Computed values

Formula & Symmetry & System & Functional & Remark & Azimuthally averaged tensile surface stress [N/m] \\
\hline
PbSnTe2 (lead tin telluride) & P4/mmm, no. 123 & (100) slab, terminated by half a layer of PbTe, with SnTe beneath & r2SCAN+rVV10 & - & 0.0 \\
Y5Ge3 (yttrium germanide) & P63/mcm, no. 193 & (0001) slab, terminated by half a layer of Y, with Y3Ge3 beneath & r2SCAN & - & 0.2 \\
BaMg2Si2 (barium magnesium silicide) & I4/mmm, no. 139 & (001) slab, terminated by half a layer of Ba, with Si beneath & r2SCAN & - & 0.9 \\
CsCl-type LuCd & Pm-3m & (110) surface, ending in LuCd over LuCd & r2SCAN & - & 1.0 \\
Sr-Mg-Al compound SrMg9Al2 & I41/amd, no. 141 & (101) slab, terminated by half a layer of Al, with 2 Mg beneath & r2SCAN & - & 0.8 \\
Zr-Al compound Zr3Al & Pm-3m, no. 221 & (110) slab, terminated by half a layer of ZrAl, with 2 Zr beneath & r2SCAN & - & 2.0 \\
Fe3PdN (iron palladium nitride) & Pm-3m, no. 221 & (110) slab, terminated by half a layer of Fe, with FePdN beneath & r2SCAN & - & 0.3 \\
La-Ni-Al compound LaNi2Al5 & Immm, no. 71 & (103) slab, Ni-terminated, with LaAl5 beneath & r2SCAN & - & 0.6 \\
Pt5P2 (platinum phosphide) & C2/c, no. 15 & (100) slab, P-terminated, with Pt beneath & r2SCAN & - & 2.4 \\
TmFe2Si2 (thulium iron silicide) & I4/mmm, no. 139 & (103) slab, Fe-terminated, with Si beneath & r2SCAN & - & 0.6 \\
AgAsS & Pnma & (010) surface, ending in half a plane of AgAsS over AgAsS & r2SCAN & - & 0.5 \\
Nb-Pt compound NbPt3 & Pmmn, no. 59 & (010) slab, terminated by half a layer of Pt, with NbPt beneath & r2SCAN & - & 2.1 \\
Zr4AlC2 (zirconium aluminum carbide) & Cmcm, no. 63 & (010) slab, terminated by half a layer of Zr, with Zr beneath & r2SCAN & - & 0.3 \\
Sn3As2Se6(10-11) surface & P-3, no. 147 & Se-terminated, with SnAs beneath & r2SCAN+rVV10 & - & -0.1 \\
CsSmMnSe3 (cesium samarium manganese selenide) & Cmcm, no. 63 & (010) slab, Cs-terminated, with 2 Se beneath & r2SCAN+rVV10 & 4f levels left out & -0.1 \\
Mg-In compound MgIn8 & I4/mmm, no. 139 & (100) slab, terminated by 3 In, with MgIn2 beneath & r2SCAN & - & 1.0 \\
NpB4 (neptunium boride) & P4/mbm, no. 127 & (100) slab, NpB-terminated, with B beneath & r2SCAN & - & 2.1 \\
gamma-Ge3N4 & Fd-3m & (111) surface, ending in half a plane of Ge over Ge and 4 N & r2SCAN & - & -1.9 \\
Pd3Te4 & C2/m & (100) surface, ending in Pd over Te & r2SCAN & - & -0.1 \\
chalcopyrite AgGaS2(110) surface & I-42d, no. 122 & S-terminated, with AgGa beneath & r2SCAN & - & 0.6 \\
Cs2H2SiP4O14(001) surface & P-1, no. 2 & O-terminated, with Cs beneath & r2SCAN & - & 0.1 \\
YRhB4 & Pbam & (041) surface, ending in 2 B over B & r2SCAN & - & 2.4 \\
Cr2TiTe4 (chromium titanium telluride) & C2/m, no. 12 & (20-1) slab, Te-terminated, with Cr beneath & r2SCAN+rVV10 & - & 0.8 \\
Pt-Cu-Zn compound Pt2CuZn & I4/mmm, no. 139 & (112) slab, Pt2CuZn-terminated, with Pt2CuZn beneath & r2SCAN & - & 2.8 \\
Mo-Pt compound MoPt & Pmma, no. 51 & (100) slab, MoPt-terminated, with MoPt beneath & r2SCAN & - & 3.8 \\
Ba2SnSbSe5(100) surface & Cmc21, no. 36 & Ba2SnSbSe5-terminated, with Ba2SnSbSe5 beneath & r2SCAN+rVV10 & - & 0.0 \\
La-Sn compound LaSn2 & Cmmm, no. 65 & (001) slab, terminated by half a layer of Sn, with La2Sn beneath & r2SCAN & - & 0.1 \\
LaCuTeSe & P21/c & (112) surface, ending in La2CuTeSe over Se & r2SCAN+rVV10 & - & 0.0 \\
Pt3Si & C2/m & (110) surface, ending in Pt2Si over Pt & r2SCAN & - & 3.9 \\
MgPtSi (magnesium platinum silicide) & Pnma, no. 62 & (001) slab, Mg-terminated, with Si beneath & r2SCAN & - & 0.9 \\